First-principles data

Ru3Co2 (space group I4/mmm), -2.4% uniaxial strain along [001] / DFT (LDA) / D(E) averaged from about 0.2 eV below to about 0.2 eV above E_F 1.292 states/eV per atom / degree of spin polarisation around E_F -8.68 % / maximum spin magnetic moment on a single atom 1.000 Bohr magnetons / magnetocrystalline anisotropy energy (positive for an easy axis) -0.045 meV atom⁻¹ / uniaxial magnetocrystalline anisotropy constant K_u (positive for easy axis) -0.617 MJ/m³ / orbital moment m_orb of the most strongly magnetic element 0.042 Bohr magnetons
Y2LuAlO (space group P4/mmm), at 15 GPa / DFT (LDA) / D(E) averaged from about 0.2 eV below to about 0.2 eV above E_F 0.476 states/eV per atom